Calculated properties

Task: estimate the r2SCAN meta-GGA result for V3In [Cmcm].
Answer: maximum local magnetic moment 1.19 μB, magnetization 0.00 T and modulus of the electron spin polarization P(E_F) 0.00 %

Task: estimate the r2SCAN meta-GGA result for Mg5Co2Ni6Zn3 [R-3m].
Answer: maximum local magnetic moment 1.28 μB, magnetization 0.00 T, modulus of the electron spin polarization P(E_F) 0.00 % and E(lowest non-FM order) − E(FM) -53 meV per magnetic atom

Task: estimate the r²SCAN+rVV10 result for SrV3NSe4 [C2/m] (remark: the magnetic order is undecided).
Answer: maximum local magnetic moment 1.41 μB, magnetization 0.26 T and E(lowest non-FM order) − E(FM) -22 meV per magnetic atom

Q: What does r2SCAN meta-GGA give for Ni31Ga [I4/mmm]?
A: The maximum local magnetic moment is 0.82 μB, the magnetization is 0.75 T, the modulus of the electron spin polarization P(E_F) is 76 % and the E(lowest non-FM order) − E(FM) is 31 meV per magnetic atom.

Q: What does r²SCAN+U give for LaCu3AlTc3O12 [P21/m] (remark: the magnetic order is undecided)?
A: The maximum local magnetic moment is 1.61 μB, the magnetization is 0.17 T and the E(lowest non-FM order) − E(FM) is -166 meV per magnetic atom.

Task: estimate the r2SCAN meta-GGA result for CoPtSi [Pnma].
Answer: maximum local magnetic moment 1.54 μB, magnetization 0.00 T, modulus of the electron spin polarization P(E_F) 0.00 % and E(lowest non-FM order) − E(FM) -17 meV per magnetic atom

Task: estimate the r2SCAN meta-GGA result for Gd(CN2)F [Pnma] (remark: the magnetic order is undecided).
Answer: maximum local magnetic moment 6.86 μB, magnetization 0.00 T and E(lowest non-FM order) − E(FM) -1 meV per magnetic atom

Q: What does r2SCAN meta-GGA give for ScTiPt2 [P-1]?
A: The maximum local magnetic moment is 0.48 μB, the magnetization is 0.00 T, the modulus of the electron spin polarization P(E_F) is 0.00 % and the E(lowest non-FM order) − E(FM) is -9 meV per magnetic atom.

Q: What does r²SCAN+U give for Pm7Mn9O28 [Cm] (remark: 4f moments left out)?
A: The maximum local magnetic moment is 3.28 μB, the magnetization is 0.64 T and the E(lowest non-FM order) − E(FM) is 2 meV per magnetic atom.

Task: estimate the r2SCAN meta-GGA result for Mn5Ga2Si [I4/mmm] (remark: the magnetic order is undecided).
Answer: maximum local magnetic moment 3.53 μB, magnetization 0.76 T, modulus of the electron spin polarization P(E_F) 20 % and E(lowest non-FM order) − E(FM) -59 meV per magnetic atom

Q: What does r2SCAN meta-GGA give for Cr2Mn3As3 [I4/mmm]?
A: The maximum local magnetic moment is 4.21 μB, the magnetization is 0.38 T, the modulus of the electron spin polarization P(E_F) is 1 % and the E(lowest non-FM order) − E(FM) is -176 meV per magnetic atom.

Q: What does r²SCAN+U give for Rb4FeCrO8 [Cm] (remark: the magnetic order is undecided)?
A: The maximum local magnetic moment is 1.43 μB, the magnetization is 0.00 T and the E(lowest non-FM order) − E(FM) is 0.0 meV per magnetic atom.

Q: What does r2SCAN meta-GGA give for Mn4AlSnGe [P4mm] (remark: the magnetic order is undecided)?
A: The maximum local magnetic moment is 3.93 μB, the magnetization is 0.06 T, the modulus of the electron spin polarization P(E_F) is 40 % and the E(lowest non-FM order) − E(FM) is -76 meV per magnetic atom.

Task: estimate the r2SCAN meta-GGA result for Co2VGe [Fm-3m].
Answer: maximum local magnetic moment 1.20 μB, magnetization 0.75 T, modulus of the electron spin polarization P(E_F) 100 % and E(lowest non-FM order) − E(FM) 95 meV per magnetic atom

Task: estimate the r2SCAN meta-GGA result for TiCrSi2 [Cmmm].
Answer: maximum local magnetic moment 1.47 μB, magnetization 0.00 T, modulus of the electron spin polarization P(E_F) 0.00 % and E(lowest non-FM order) − E(FM) -25 meV per magnetic atom

Q: What does r2SCAN meta-GGA give for Ti2TaMo2 [R-3m] (remark: the magnetic order is undecided)?
A: The maximum local magnetic moment is 0.10 μB, the magnetization is 0.04 T, the modulus of the electron spin polarization P(E_F) is 3 % and the E(lowest non-FM order) − E(FM) is 0.0 meV per magnetic atom.